Calculations on Cu2 Hf1 Si4 Ti1 in P4mm with r2SCAN meta-GGA yield a volume-normalised absorption cross-section of a small spherical particle in water over 400–700 nm of 13 μm²/μm³ and a volume-normalised absorption cross-section of a small spherical particle in water over 700–1350 nm of 4.2 μm²/μm³. Calculations on Sc3MgGa2 in P-3m1 with r2SCAN meta-GGA yield a volume-normalised absorption cross-section of a small spherical particle in water over 400–700 nm of 15 μm²/μm³ and a volume-normalised absorption cross-section of a small spherical particle in water over 700–1350 nm of 3.6 μm²/μm³. Calculations on YTa2B6 in P6/mmm with r2SCAN meta-GGA yield a volume-normalised absorption cross-section of a small spherical particle in water over 400–700 nm of 17 μm²/μm³ and a volume-normalised absorption cross-section of a small spherical particle in water over 700–1350 nm of 6.4 μm²/μm³. With r2SCAN meta-GGA, we obtain for Ag5 Pd1 Sc6 in Cmmm a volume-normalised absorption cross-section of a small spherical particle in water over 400–700 nm of 28 μm²/μm³ and a volume-normalised absorption cross-section of a small spherical particle in water over 700–1350 nm of 9.8 μm²/μm³. With r2SCAN meta-GGA, we obtain for HfZrAu2Ga2 in P-6m2 a volume-normalised absorption cross-section of a small spherical particle in water over 400–700 nm of 11 μm²/μm³ and a volume-normalised absorption cross-section of a small spherical particle in water over 700–1350 nm of 3.5 μm²/μm³. With r2SCAN meta-GGA, we obtain for In3 Pu1 in Pm-3m a volume-normalised absorption cross-section of a small spherical particle in water over 400–700 nm of 14 μm²/μm³ and a volume-normalised absorption cross-section of a small spherical particle in water over 700–1350 nm of 3.1 μm²/μm³. Calculations on Cu5 Zn12 Zr2 in R-3m with r2SCAN meta-GGA yield a volume-normalised absorption cross-section of a small spherical particle in water over 400–700 nm of 19 μm²/μm³ and a volume-normalised absorption cross-section of a small spherical particle in water over 700–1350 nm of 4.7 μm²/μm³. Calculations on Ag1 Au2 Pd6 in C2/m with r2SCAN meta-GGA yield a volume-normalised absorption cross-section of a small spherical particle in water over 400–700 nm of 19 μm²/μm³ and a volume-normalised absorption cross-section of a small spherical particle in water over 700–1350 nm of 4.1 μm²/μm³. Calculations on Rh1 Sn1 Zr1 in P-62m with r2SCAN meta-GGA yield a volume-normalised absorption cross-section of a small spherical particle in water over 400–700 nm of 9.5 μm²/μm³ and a volume-normalised absorption cross-section of a small spherical particle in water over 700–1350 nm of 3.6 μm²/μm³. Calculations on C1 La1 Y1 in Pmmn with r2SCAN+rVV10 yield a volume-normalised absorption cross-section of a small spherical particle in water over 400–700 nm of 17 μm²/μm³ and a volume-normalised absorption cross-section of a small spherical particle in water over 700–1350 nm of 7.8 μm²/μm³. With r2SCAN meta-GGA, we obtain for LaY2Mg3Ir3 in Amm2 a volume-normalised absorption cross-section of a small spherical particle in water over 400–700 nm of 15 μm²/μm³ and a volume-normalised absorption cross-section of a small spherical particle in water over 700–1350 nm of 4.4 μm²/μm³. With r2SCAN meta-GGA, we obtain for full-Heusler Ni2ZrSn a volume-normalised absorption cross-section of a small spherical particle in water over 400–700 nm of 10 μm²/μm³ and a volume-normalised absorption cross-section of a small spherical particle in water over 700–1350 nm of 6.5 μm²/μm³. With r2SCAN meta-GGA, we obtain for YTi3Bi4 in Fmmm a volume-normalised absorption cross-section of a small spherical particle in water over 400–700 nm of 13 μm²/μm³ and a volume-normalised absorption cross-section of a small spherical particle in water over 700–1350 nm of 3.8 μm²/μm³. Calculations on As1 Hf2 S2 in R-3m with r2SCAN+rVV10 yield a volume-normalised absorption cross-section of a small spherical particle in water over 400–700 nm of 14 μm²/μm³ and a volume-normalised absorption cross-section of a small spherical particle in water over 700–1350 nm of 8.4 μm²/μm³. With r2SCAN meta-GGA, we obtain for Be1 Ta2 in I4/mcm a volume-normalised absorption cross-section of a small spherical particle in water over 400–700 nm of 14 μm²/μm³ and a volume-normalised absorption cross-section of a small spherical particle in water over 700–1350 nm of 4.2 μm²/μm³. With r2SCAN meta-GGA, we obtain for C1 N2 Ti6 in P42/mnm a volume-normalised absorption cross-section of a small spherical particle in water over 400–700 nm of 15 μm²/μm³ and a volume-normalised absorption cross-section of a small spherical particle in water over 700–1350 nm of 6.4 μm²/μm³. Calculations on VRuRh6 in P4/mmm with r2SCAN meta-GGA yield a volume-normalised absorption cross-section of a small spherical particle in water over 400–700 nm of 6.0 μm²/μm³ and a volume-normalised absorption cross-section of a small spherical particle in water over 700–1350 nm of 1.9 μm²/μm³. With r2SCAN meta-GGA, we obtain for Ta3VMo4 in P4/mmm a volume-normalised absorption cross-section of a small spherical particle in water over 400–700 nm of 12 μm²/μm³ and a volume-normalised absorption cross-section of a small spherical particle in water over 700–1350 nm of 4.2 μm²/μm³. Calculations on HfTaNb2C4 in P2/m with r2SCAN meta-GGA yield a volume-normalised absorption cross-section of a small spherical particle in water over 400–700 nm of 20 μm²/μm³ and a volume-normalised absorption cross-section of a small spherical particle in water over 700–1350 nm of 7.3 μm²/μm³. Calculations on Mg1 Ni2 Ti2 in P4/mbm with r2SCAN meta-GGA yield a volume-normalised absorption cross-section of a small spherical particle in water over 400–700 nm of 14 μm²/μm³ and a volume-normalised absorption cross-section of a small spherical particle in water over 700–1350 nm of 4.9 μm²/μm³. Calculations on B2 Cu1 Zr2 in Cmmm with r2SCAN meta-GGA yield a volume-normalised absorption cross-section of a small spherical particle in water over 400–700 nm of 14 μm²/μm³ and a volume-normalised absorption cross-section of a small spherical particle in water over 700–1350 nm of 8.1 μm²/μm³. With r2SCAN meta-GGA, we obtain for Dy1 Mn2 Si2 in I4/mmm a volume-normalised absorption cross-section of a small spherical particle in water over 400–700 nm of 15 μm²/μm³ and a volume-normalised absorption cross-section of a small spherical particle in water over 700–1350 nm of 5.3 μm²/μm³. With r2SCAN meta-GGA, we obtain for Ti3Ni7As4 in C2/m a volume-normalised absorption cross-section of a small spherical particle in water over 400–700 nm of 13 μm²/μm³ and a volume-normalised absorption cross-section of a small spherical particle in water over 700–1350 nm of 4.3 μm²/μm³. Calculations on Ag9 Mg1 Zn2 in P4/mmm with r2SCAN meta-GGA yield a volume-normalised absorption cross-section of a small spherical particle in water over 400–700 nm of 33 μm²/μm³ and a volume-normalised absorption cross-section of a small spherical particle in water over 700–1350 nm of 0.62 μm²/μm³. With r2SCAN meta-GGA, we obtain for In2 O1 Sr6 in Fm-3m a volume-normalised absorption cross-section of a small spherical particle in water over 400–700 nm of 31 μm²/μm³ and a volume-normalised absorption cross-section of a small spherical particle in water over 700–1350 nm of 5.6 μm²/μm³. Calculations on Co1 In1 Ni1 Zr1 in F-43m with r2SCAN meta-GGA yield a volume-normalised absorption cross-section of a small spherical particle in water over 400–700 nm of 12 μm²/μm³ and a volume-normalised absorption cross-section of a small spherical particle in water over 700–1350 nm of 3.0 μm²/μm³. With r2SCAN meta-GGA, we obtain for Ag1 N1 Zr2 in Cmcm a volume-normalised absorption cross-section of a small spherical particle in water over 400–700 nm of 19 μm²/μm³ and a volume-normalised absorption cross-section of a small spherical particle in water over 700–1350 nm of 4.7 μm²/μm³. With r2SCAN meta-GGA, we obtain for Ca1 La2 Mg5 in I4/mmm a volume-normalised absorption cross-section of a small spherical particle in water over 400–700 nm of 21 μm²/μm³ and a volume-normalised absorption cross-section of a small spherical particle in water over 700–1350 nm of 5.5 μm²/μm³. With r2SCAN meta-GGA, we obtain for P1 Ru2 Sn1 in Pmmn a volume-normalised absorption cross-section of a small spherical particle in water over 400–700 nm of 13 μm²/μm³ and a volume-normalised absorption cross-section of a small spherical particle in water over 700–1350 nm of 6.2 μm²/μm³. Calculations on P1 Pt1 Ru1 in Pnma with r2SCAN meta-GGA yield a volume-normalised absorption cross-section of a small spherical particle in water over 400–700 nm of 15 μm²/μm³ and a volume-normalised absorption cross-section of a small spherical particle in water over 700–1350 nm of 5.9 μm²/μm³. Calculations on Au4 Cu3 in C2/m with r2SCAN meta-GGA yield a volume-normalised absorption cross-section of a small spherical particle in water over 400–700 nm of 29 μm²/μm³ and a volume-normalised absorption cross-section of a small spherical particle in water over 700–1350 nm of 2.0 μm²/μm³. Calculations on YSc4Pd5 in P4/mmm with r2SCAN meta-GGA yield a volume-normalised absorption cross-section of a small spherical particle in water over 400–700 nm of 32 μm²/μm³ and a volume-normalised absorption cross-section of a small spherical particle in water over 700–1350 nm of 5.9 μm²/μm³.